Calculated properties

Calculations on $\mathrm{Pm_{Na}}$ in RbNaZn$_2$P$_2$ [P$\bar{3}$m1] with r2SCAN with HSE06 band edges (remark: further charges may be stable) yield an unpaired electron count excluding 4f shells at charge +2 of 0.00 and an unpaired electron count excluding 4f shells at charge +1 of 1.
Calculations on $\mathrm{Er_{Zn}}$ in CsErZnSe$_3$ [Cmcm] with r2SCAN+rVV10 with HSE06 band edges (remark: further charges may be stable) yield an unpaired electron count excluding 4f shells at charge +1 of 0.00 and an unpaired electron count excluding 4f shells at charge 0 of 1.
Calculations on $\mathrm{Gd_{La}}$ in La$_3$CuGeSe$_7$ [P6$_3$] with r2SCAN+rVV10 with HSE06 band edges yield an unpaired electron count excluding 4f shells at charge +1 of 1 and an unpaired electron count excluding 4f shells at charge 0 of 0.00.